DFT results

Crystal	Symmetry	Case	Functional	Remark	Result	expt.
tetragonal Ba2 Cu1 Ga3 Pt4	P4̄m2, tetragonal	-	DFT (r2SCAN)	-	electrons per atom (filled shells, Ba 5p) 5.9; band centre from the Fermi level (filled shells, Ba 5p) -13.22 eV; electrons per atom (filled shells, Pt 5d) 9.1; band centre from the Fermi level (filled shells, Pt 5d) -3.26 eV; electrons per atom (filled shells, Cu 3d) 9.8; band centre from the Fermi level (filled shells, Cu 3d) -2.38 eV	-
Sr2AlNbO6	Fm-3m	Ca substituting for Nb, 1 in 4	DFT (r2SCAN)	-	theoretical widest gap near the Fermi level 3.064 eV; theoretical gap between filled and empty levels 0.000 eV	-
TiV3	Fm-3m	neutral V vacancy (next to 4 Ti and 4 V), 32-atom cell	HSE03	-	density of states within about 0.4 eV of the Fermi level 1.219 states/eV per atom	-
orthorhombic GeS	Pnma	Ge vacancy, in the growth that favours it most	r2SCAN+rVV10 with HSE06 band edges	-	formation energy with Fermi level in mid gap 0.48 eV	-
monoclinic Ge2 Sn1 Te3	P2₁/m, monoclinic	-	rev-vdW-DF2	-	energy of formation -0.11 eV per atom	-
tetragonal Ba1 Se2 Zn1	P4₂/m, tetragonal	-	MACE-MPA-0 (machine-learned potential)	-	volume 36.9 Å³ per atom	-
trigonal Ni1 O6 Sn1 Te1	P3̄1c, trigonal	-	r2SCAN+U	-	field gradient Vzz (Ni) -0.32 ×10²¹ V/m²; field gradient's asymmetry (Ni) 0.00; quadrupole coupling size (Ni) 1.27 MHz; highest NQR line (Ni) 0.636 MHz; field gradient Vzz (Sn) 7.97 ×10²¹ V/m²; field gradient's asymmetry (Sn) 0.00	-
hexagonal Ga1 Ni3 Y2	P6₃/mmc, hexagonal	-	DFT (r2SCAN)	-	field gradient Vzz (Ga) -1.34 ×10²¹ V/m²; field gradient's asymmetry (Ga) 0.00; quadrupole coupling size (Ga) 5.53 MHz; highest NQR line (Ga) 2.77 MHz	-
monoclinic O4 Pr1 Sb1	P2₁/c, monoclinic	at a temperature of 300 K	DFT (r2SCAN)	-	median speed (heat carriers along the best direction) 2.7 km/s; median lifetime (heat carriers along the best direction) 10 ps	-
hexagonal Ag5 Pt1	P6̄2m, hexagonal	-	SCAN	doubtful: it includes the strain energy of another functional's geometry	energy of formation 0.00 eV per atom	-
HfNbWAl9	Fmm2	-	DFT-PBEsol	without LO-TO splitting	top optical phonon 382 cm⁻¹	-
cubic Ca1 Cl6 Cs2 Sr1	Fm3̄m, cubic	-	hybrid DFT (HSE06)	-	energy of formation -2.43 eV per atom	-
orthorhombic Ba5 Ga1 In2	Pbam, orthorhombic	-	DFT (r2SCAN)	-	density 4.89 g/cm³	-
triclinic C₁₄H₁₂Br₂N₈O₄Pd	P1̄, triclinic	-	r2SCAN+rVV10	-	electron mass (at 6° from [110]) 1.8 m_e; electron mass (at 13° from c) 3.6 m_e; electron mass (at 18° from [1−10]) 30 m_e	-
cubic Na3 Sb1 Se3(100) surface	P2₁3, cubic	-	HSE06, as a correction to r2SCAN+rVV10	about 0.6 eV more on a face of like energy	surface ionisation energy by HSE06 5.17 eV; surface electron affinity by HSE06 2.46 eV	-
Li2Mg2P3O9N	P213	C on O's site, site 12b at -0.01 0.63 0.1	hybrid DFT (HSE06)	-	transition level above valence band (-1/-2) 5.24 eV; transition level below conduction band (-1/-2) 2.22 eV	-
rhombohedral Br6 Ca2 Sn1	R3̄m, rhombohedral	-	r2SCAN+rVV10	-	distance to the next valence band 1.03 eV	-
orthorhombic Li3 S4 Sb1	Pmn2₁, orthorhombic	-	r2SCAN+rVV10	-	density 2.61 g/cm³; energy above competing phases -22 meV/atom; cohesive energy 3.48 eV/atom	-
trigonal Al1 Ge1 Te3	P3̄1m, trigonal	-	vdW-DF3-opt2	-	energy of formation -0.23 eV per atom	-
rhombohedral Ga1 Ta2 V3	R3̄m, rhombohedral	-	DFT (r2SCAN)	-	states at Fermi level with spin-orbit coupling 1.01 per eV per atom	-
orthorhombic Cr1 Ir1 O8 Sc2	Cmmm, orthorhombic	-	DFT (r2SCAN)	-	density of states within about 0.4 eV of the Fermi level 0.324 states/eV per atom; spin polarisation near the Fermi level 59.61 %; largest spin moment on one atom 1.728 μB	-
Al10Si2O19	Pm	electrons	r2SCAN + SOC	-	Seebeck coefficient at 600 K (doping 1e+18 per cm³) -520 μV/K; Seebeck coefficient at 600 K (doping 1e+19 per cm³) -323 μV/K; Seebeck coefficient at 600 K (doping 1e+20 per cm³) -137 μV/K	-
RbNiUSe3	Cmcm	-	r2SCAN+rVV10	-	field gradient Vzz (Rb) 2.18 ×10²¹ V/m²; field gradient's asymmetry (Rb) 0.83; quadrupole coupling size (Rb) 7.04 MHz; highest NQR line (Rb) 3.90 MHz; field gradient Vzz (Ni) -5.81 ×10²¹ V/m²; field gradient's asymmetry (Ni) 0.71	-
β-AgAlO₂	-	-	r2SCANh	-	theoretical least direct gap 2.35 eV; theoretical band gap with spin-orbit coupling 2.09 eV; density 5.47 g/cm³; energy above competing phases 67 meV/atom	band gap = 2.95 eV (orthorhombic β)
monoclinic As1 Ba3 Bi1	P2₁/c, monoclinic	-	r2SCAN+rVV10	-	bulk over shear modulus 2.09; longitudinal sound speed 2.73 km/s; transverse sound speed 1.47 km/s; mean sound speed 1.64 km/s; Debye temperature 141 K; minimum lattice thermal conductivity 0.26 W/(m K)	-
Ag2SeF6	P42/mnm	-	DFT (r2SCAN)	-	mean Bader basin volume (Ag) 20.6 Å³; mean Bader basin volume (Se) 9.7 Å³; mean Bader basin volume (F) 15.3 Å³	-
zinc-blende ZnS	F-43m	-	DFT (r2SCAN)	-	density 4.13 g/cm³; energy above competing phases -599 meV/atom; cohesive energy 3.19 eV/atom	density = 4.09 g/cm³ (β, 300 K), cohesive energy = 609 kJ/mol (zinc blende)
Ca2MoO4	Pbca	-	r2SCAN+U	-	bulk over shear modulus 2.44; longitudinal sound speed 7.14 km/s; transverse sound speed 3.67 km/s; mean sound speed 4.11 km/s; Debye temperature 518 K; minimum lattice thermal conductivity 1.4 W/(m K)	-
cubic Ag1 Cu1 P1	F4̄3m, cubic	-	DFT-PBEsol	-	density of states within about 0.4 eV of the Fermi level 0.412 states/eV per atom; highest zone-centre vibration of the computed cell 296.5 cm⁻¹; energy of mixing from Cu2P and Ag2P in the Fm-3m structure 87.02 meV/atom	-
Cs2KAt3	P-3m1	-	r2SCAN+rVV10	-	mean Bader charge (Cs) 0.79 e; mean Bader charge (K) 0.82 e; mean Bader charge (At) -0.80 e	-
monoclinic CaSi₂O₅(100) surface	-	terminated by O over O and CaSi₂O, from the bulk band edges	hybrid DFT (HSE06)	-	surface ionization energy 7.80 eV	-
cubic Ga2 Ir1 Ru1	Fm3̄m, cubic	-	DFT (r2SCAN)	-	energy of formation -0.46 eV per atom	-